Computed values

r2SCAN+rVV10 run on interface between W (110) and LiTaO3 (11−20) (remark: this method failed a lab check: a work of adhesion's change between two substrates) finished: Young–Dupré contact angle = 117 °